First-principles data

According to DFT (r2SCAN), a (101)-oriented surface of ScZrTi2As2 (I4mm) (outermost layer Sc, subsurface As) has a work function Φ of 3.14 eV.

According to DFT (r2SCAN), a (211)-oriented surface of Tc8Rh (I4/mmm) has a work function Φ of 4.35 eV.

According to DFT (r2SCAN), a (013)-oriented surface of Ti5Sn (P2_1/m) has a work function Φ of 4.13 eV.

At the DFT (r2SCAN) level, a (100)-oriented surface of Sc6Ru5Si (Cmmm) (outermost layer Sc6Ru5Si, subsurface Sc6Ru5Si) shows a work function Φ of 4.00 eV.

According to DFT (r2SCAN), a (110)-oriented surface of Hf4TiC5 (I4/m) (outermost layer HfC, subsurface HfC) has a work function Φ of 3.78 eV.

At the DFT (r2SCAN) level, the (110) surface of Ti6Co7Al16 (Fm-3m) (ending in 2 Al over 2 Ti) shows a work function Φ of 4.28 eV.

At the DFT (r2SCAN) level, a (100)-oriented surface of SrB6 (Pm-3m) (outermost layer Sr, subsurface B) shows a work function Φ of 2.90 eV. When SrB6 (Pm-3m) is measured, the work function is 2.7 eV (effective Richardson value, thermionic emission).

At the hybrid DFT (HSE06) level, a (100)-oriented surface of TiNi4Cu3 (I4/mmm) (3.6 Å slab) shows a work function Φ of 4.57 eV.

At the DFT (r2SCAN) level, a (110)-oriented surface of Ca5Ag3 (I4/mcm) (outermost layer Ca4Ag2, subsurface Ag) shows a work function Φ of 2.97 eV.

According to MS-PBEl, a (0001)-oriented surface of VAu3 (P6_3/mmc) (9.2 Å slab) (remark: not the ground state) has a work function Φ of 4.64 eV.

According to DFT (r2SCAN), a (101)-oriented surface of SrAuZn3 (I4mm) (outermost layer half a layer of Sr, subsurface Zn and Au) has a work function Φ of 2.86 eV.

At the DFT (r2SCAN) level, the (311) surface of C15 HfW2 (Fd-3m) shows a work function Φ of 4.03 eV.

According to DFT (r2SCAN), a (100)-oriented surface of CrIr3 (Pm-3m) (outermost layer CrIr, subsurface 2 Ir) has a work function Φ of 5.02 eV.

According to DFT (r2SCAN), a (10-10)-oriented surface of LuCo3B2 (P6/mmm) (outermost layer B, subsurface 2 Co) has a work function Φ of 5.36 eV.

At the hybrid DFT (HSE06) level, a (010)-oriented surface of La2GaAl5 (Amm2) (9.9 Å slab) shows a work function Φ of 3.45 eV.

At the DFT (r2SCAN) level, the (110) surface of Co2TiSi (Pnma) shows a work function Φ of 4.77 eV.

At the DFT (r2SCAN) level, a (001)-oriented surface of Ba2Cr3As2O2 (I4/mmm) (outermost layer Ba, subsurface CrO2) shows a work function Φ of 2.51 eV.

At the DFT (r2SCAN) level, a (100)-oriented surface of MoRh2 (Pnma) shows a work function Φ of 4.69 eV.

According to DFT (r2SCAN), a (10-11)-oriented surface of Ti8Al4CN3 (P-3m1) (outermost layer Ti, subsurface Al, Ti, C, Ti, Al, N and Ti) has a work function Φ of 3.61 eV.

At the DFT (r2SCAN) level, a (101)-oriented surface of Sr2CoO4 (I4/mmm) (outermost layer CoO, subsurface O) shows a work function Φ of 4.94 eV.

At the DFT (r2SCAN) level, a (101)-oriented surface of Ti2Mn2CoIrSi2 (P-4m2) (outermost layer 2 Mn, subsurface 2 Si) shows a work function Φ of 3.65 eV.

According to DFT (r2SCAN), a (0001)-oriented surface of Y2Mn3Ge (R-3m) has a work function Φ of 2.84 eV.

According to DFT (PBEsol), a (110)-oriented surface of Mn2NiAl3 (P4/mmm) (7.8 Å slab) has a work function Φ of 4.68 eV.

According to DFT (r2SCAN), a (100)-oriented surface of BaTi2As2O (P4/mmm) (outermost layer TiAs2, subsurface BaTiO) has a work function Φ of 4.59 eV.